{"formula": "tetragonal Ce2AlGe2", "sg": "#127", "xc": "r2SCAN", "unit cell volume (Z = 2) [Å³]": 232.8, "volume per atom [Å³]": 23.28}
{"formula": "α-cristobalite-like CO2", "xc": "PET-OMat-S (machine-learned potential)", "cell volume [Å³]": 93.84, "number of atoms in the cell": 12}
{"formula": "Ba3RuMn2O9", "sg": "Cm", "xc": "PBE+U", "unit cell volume (Z = 2) [Å³]": 423.9}
{"formula": "orthorhombic SrTeO4", "sg": "#60", "xc": "r2SCANh", "volume of the unit cell [Å³]": 367.4, "number of formula units Z": 4, "volume per atom [Å³]": 15.31}